DFT results

[SevenNet-l3i5+D3(BJ) (machine-learned potential)] scandium oxide in P3̄m1: unit cell volume (Z = 1) = 55.26 Å³
[r2SCAN] Ba7CaW16O48(TeO3)8 in Cm: unit cell volume = 3085 Å³, number of formula units Z = 2, volume per atom = 14.83 Å³
[SevenNet-l3i5 (machine-learned potential)] ZnO in P42/mnm: unit cell volume = 104.0 Å³, number of formula units Z = 4
[PBEsol] CuY₃N in Pm3̄m: unit cell volume (5 atoms) = 102.9 Å³
[PBEsol] TlAuAs₂ in P4/mmm: unit cell volume (4 atoms) = 88.77 Å³
[PET-OMat-S (machine-learned potential)] β-Ge3N4 in P63/m: unit cell volume (Z = 2) = 177.8 Å³
[PET-OMAD-S (machine-learned potential)] ordered Ga₀.₂₅Al₀.₇₅As₀.₅Sb₀.₅ in Cm: unit cell volume = 412.5 Å³, number of atoms in the cell = 16, volume per atom = 25.78 Å³
[r2SCAN+rVV10] MgSnSe in P4/nmm: unit cell volume (Z = 26) = 1856 Å³
[PET-OMat-S (machine-learned potential)] stannite-type Cu₂ZnGeTe₄: unit cell volume (16 atoms) = 448.1 Å³
[PBE] CuPt-type In₀.₅Ga₀.₅As: unit cell volume (hexagonal axes) = 323.7 Å³, number of atoms in the cell = 12
[SCAN+rVV10] Hf₄TiBN₄ in I4/m: unit cell volume = 228.6 Å³, number of atoms in the cell = 20
[HSE06] Ba₃Zn₃(TeO₆)(PO₄)₂ in P321: unit cell volume = 333.3 Å³, number of atoms in the cell = 23
[r2SCAN+rVV10] RbNaAl2Bi2Sb6 in Pmn21: unit cell volume = 789.4 Å³, number of formula units Z = 2
[EAM (force field)] PdPtAuCu₂ in Cm: unit cell volume (Z = 2) = 138.2 Å³
[PBEsol] Cu₂GaBS₄ in C2 (remark: doubtful: it relaxed to a cell whose proportions differ from the given one's by over 8%): unit cell volume (Z = 2) = 258.1 Å³
[r2SCAN] sodium selenite in P2₁/c: unit cell volume = 329.5 Å³, number of atoms in the cell = 24, volume per atom = 13.73 Å³
[r2SCAN] Ce₂PuO₆ in P3̄m1: unit cell volume (9 atoms) = 119.8 Å³
[r2SCAN] Ti₁₂In₃Ge in Pmmm: unit cell volume (16 atoms) = 281.9 Å³
[PBEsol] Pb₂SrHf₂O₇ in I4/mmm: unit cell volume (Z = 2) = 351.6 Å³
[BLYP] sillenite Bi₁₂TiO₂₀: unit cell volume = 1181 Å³, number of atoms in the cell = 66
[r2SCAN] RbHf₂Ti₂N₅ in R3̄m: unit cell volume (hexagonal axes, Z = 3) = 369.6 Å³
[PBEsol] perovskite strontium ferrate(IV): unit cell volume (Z = 1) = 54.54 Å³
[MACE-MPA-0 (machine-learned potential)] Pb₃ZrHfSnO₉ in Cm: unit cell volume (30 atoms) = 442.7 Å³
[SG4] CaPbTe₂ in P4/mmm: unit cell volume = 129.3 Å³, number of formula units Z = 1
[PBEsol] spinel CuCrTiS₄ in Imma: unit cell volume (Z = 4) = 469.7 Å³
[r2SCAN+D3(BJ)] Bi₇AsS₁₂ in Pm: unit cell volume (20 atoms) = 494.4 Å³, volume per atom = 24.72 Å³
[r2SCAN] Zr₃TaC₄ in Pm3̄m: unit cell volume (8 atoms) = 99.89 Å³
[BEEF-vdW] HfAuAg in I4mm: unit cell volume = 114.1 Å³, number of formula units Z = 2
[HSE12s+SOC] Rh₅Al₃ in Cmmm: unit cell volume (Z = 2) = 212.0 Å³, volume per atom = 13.25 Å³
[r2SCAN+rVV10] V2CN in P63/mmc: unit cell volume (8 atoms) = 69.36 Å³
[SCAN] 2H-SiC in P63mc: unit cell volume (4 atoms) = 41.19 Å³, volume per atom = 10.30 Å³
[PBE0] ScCu₂ in I4/mmm: unit cell volume = 91.20 Å³, number of atoms in the cell = 6